Calculated properties

1. Ti3CN2 (Immm), neutral C vacancy (V_C), relative to the pure elements, supercell of 30 atoms: WC (remark: doubtful: it includes the strain energy of another functional's geometry) formation energy 1.01 eV
2. Ag2AlGaTe4 (I-4), neutral Ag vacancy (V_Ag) (site 2 of 2), relative to the pure elements, supercell of 32 atoms: LDA (remark: doubtful: it includes the strain energy of another functional's geometry) formation energy 0.82 eV